AlCrF₅ (space group No. 71) | r²SCAN+U | quadrupole coupling size (Cr): 26.7 MHz | highest NQR line (Cr): 13.6 MHz
In₂MoTeO₈ (space group No. 65) | r²SCAN | quadrupole coupling size (Mo): 2.95 MHz | highest NQR line (Mo): 0.883 MHz | field gradient Vzz (Te): 10.5 ×10²¹ V/m² | field gradient's asymmetry (Te): 0.04
La₃Al₂MoO₉ (space group No. 164) | r²SCAN+U | quadrupole coupling size (Mo): 1.41 MHz | highest NQR line (Mo): 0.422 MHz
K₂Ti₂S₅ (space group No. 15) | r²SCAN | quadrupole coupling size (Ti): 12.9 MHz | highest NQR line (Ti): 2.76 MHz
Au₃InSb (space group No. 63) | r²SCAN | quadrupole coupling size (Sb): 165 MHz | highest NQR line (Sb): 44.9 MHz
C8H8INO4S (space group P-1) | r²SCAN+rVV10 | quadrupole coupling size (S): 6.21 MHz | highest NQR line (S): 3.12 MHz | field gradient Vzz (I): 114 ×10²¹ V/m² | field gradient's asymmetry (I): 0.10 | quadrupole coupling size (I): 1893 MHz | highest NQR line (I): 567 MHz
Na₃Sr₃AlP₄ (space group No. 186) | r²SCAN+rVV10 | quadrupole coupling size (Sr): 27.0 MHz | highest NQR line (Sr): 4.30 MHz | field gradient Vzz (Al): 0.83 ×10²¹ V/m² | field gradient's asymmetry (Al): 0.00 | quadrupole coupling size (Al): 2.96 MHz | highest NQR line (Al): 0.887 MHz
Ca2ScPt7Ge3 (space group I-4m2) | r²SCAN | quadrupole coupling size (Sc): 1.58 MHz | highest NQR line (Sc): 0.338 MHz